1. tetragonal IrKP [#129]: r2SCAN+rVV10 visible transmittance T_vis at a film thickness of 10 nm 60 %, spectral extent of optical hyperbolicity 0.37 eV, average interband ε₂ between 800 and 2500 nm 9.2
2. orthorhombic ordered Ba0.5Sr0.5Ag5 [#47]: r2SCAN visible transmittance T_vis at a film thickness of 10 nm 49 %, spectral extent of optical hyperbolicity 0.00 eV, average interband ε₂ between 800 and 2500 nm 23
3. La4P3O4 [Amm2]: r2SCAN visible transmittance T_vis at a film thickness of 10 nm 77 %, spectral extent of optical hyperbolicity 0.75 eV, average interband ε₂ between 800 and 2500 nm 0.17
4. tetragonal Cu2ErGe2 [#139]: r2SCAN visible transmittance T_vis at a film thickness of 10 nm 31 %, spectral extent of optical hyperbolicity 0.00 eV, average interband ε₂ between 800 and 2500 nm 28